Computed values

rMS-RPBEl gives AlW [P4/mmm] a cell volume (2 atoms) of 30.67 Å³.

rev-vdW-DF2 predicts that fcc rhodium has a cell volume of 55.11 Å³ and a number of atoms in the cell of 4.

DFT-HSE06 predicts that InCa$_{5}$ [C2/m] has a cell volume (Z = 2) of 458.0 Å³.

PBE0 gives trirutile nickel tantalate a cell volume of 203.6 Å³ and a number of formula units Z of 2.

PET-OMAD-S (machine-learned potential) predicts that Ba$_{3}$Si$_{2}$ [P4$_{3}$2$_{1}$2] has a cell volume of 639.1 Å³, a number of atoms in the cell of 20 and a volume per atom of 31.96 Å³.

DFT-r2SCAN predicts that NiCo$_{3}$Mn$_{3}$Hf [R-3m] has a cell volume (hexagonal axes, Z = 3) of 309.6 Å³.

r2SCAN+U+rVV10 gives MoBeOF$_{4}$ [P4/n] a cell volume (28 atoms) of 318.4 Å³.

DFT-PBEsol predicts that AgSrP [P6$_{3}$/mmc] has a cell volume (6 atoms) of 135.3 Å³.

DFT-r2SCAN gives ScBi$_{3}$O$_{6}$ [Ia-3] a cell volume of 1262 Å³ and a number of formula units Z of 8.

OFR2 predicts that ScPt3Al2 [P4/mmm] has a cell volume (6 atoms) of 91.72 Å³.

DFT-PBEsol gives Zr$_{2}$PbSrO$_{6}$ [I-42m] a cell volume of 276.2 Å³ and a number of formula units Z of 2.

vdW-DF2 gives Ta$_{3}$WZr$_{2}$ [R-3m] a cell volume (hexagonal axes) of 379.5 Å³ and a number of formula units Z of 3.

PET-MAD-S 1.6 (machine-learned potential) gives cesium sodium scandium chloride double perovskite [Fm-3m] a cell volume of 1156 Å³ and a number of atoms in the cell of 40.

DFT-PBE gives Ag (silver) [Fm-3m] a cell volume (4 atoms) of 71.35 Å³ and a volume per atom of 17.84 Å³.

PET-OMat-S (machine-learned potential) gives RuLa$_{6}$Te$_{5}$ [C2/m] a cell volume of 806.0 Å³ and a number of formula units Z of 2.

DFT-r2SCAN predicts that Pt$_{3}$CoSc$_{2}$Si$_{4}$ [P-4m2] has a cell volume (10 atoms) of 155.6 Å³ and a volume per atom of 15.56 Å³.

PET-MAD-S 1.6 (machine-learned potential) predicts that CdZn$_{4}$S$_{4}$Se [Cm] has a cell volume of 424.9 Å³ and a number of formula units Z of 2.

PET-OMat-S (machine-learned potential) predicts that CdMgS$_{2}$ [P3m1] has a cell volume of 98.45 Å³ and a number of formula units Z of 1.

DFT (LDA) predicts that Ge$_{2}$SSe [Pmc2$_{1}$] has a cell volume (8 atoms) of 163.3 Å³ and a volume per atom of 20.41 Å³.

optB88-vdW gives GePb$_{2}$Te$_{3}$ [P-3m1] a cell volume (Z = 1) of 195.3 Å³.

DFT-HSE06 gives MnAl (manganese aluminum) [Pm-3m] a cell volume of 29.83 Å³ and a number of formula units Z of 1.

DFT-r2SCAN predicts that Cu3TaNbO8 [P1] has a cell volume (13 atoms) of 149.8 Å³.

DFT-r2SCAN predicts that ZnCoY$_{2}$ [Amm2] has a cell volume of 175.8 Å³ and a number of atoms in the cell of 8.

HSEsol predicts that Mg$_{2}$GeSe$_{4}$ [Pnma] has a cell volume (28 atoms) of 655.2 Å³ and a volume per atom of 23.40 Å³.

DFT-r2SCAN predicts that YSr$_{2}$Tl$_{3}$O$_{8}$ [P2$_{1}$/m] has a cell volume (28 atoms) of 408.2 Å³ and a volume per atom of 14.58 Å³.

MACE-MPA-0 (machine-learned potential) gives Nb$_{2}$Ti$_{2}$B$_{3}$ [R-3m] a cell volume (hexagonal axes, 21 atoms) of 271.4 Å³.

DFT-PBEsol predicts that CaMg2Se3 [Immm] has a cell volume of 263.6 Å³ and a number of formula units Z of 2.

DFT-r2SCAN predicts that Fe$_{2}$TlCl$_{6}$ [P-31m] has a cell volume of 245.2 Å³ and a number of formula units Z of 1.

DFT-PBE predicts that MnRhTe [F-43m] has a cell volume of 232.9 Å³ and a number of atoms in the cell of 12.

PET-OMat-S (machine-learned potential) predicts that Heusler Co$_{2}$MnSi has a cell volume of 178.6 Å³, a number of formula units Z of 4 and a volume per atom of 11.16 Å³.

DFT-r2SCAN gives BiSbTeSe$_{2}$ [R3m] a cell volume (hexagonal axes, Z = 3) of 467.6 Å³.

DFT-r2SCAN predicts that In$_{2}$NiBa$_{7}$ [Imm2] has a cell volume (40 atoms) of 2045 Å³ and a volume per atom of 51.13 Å³.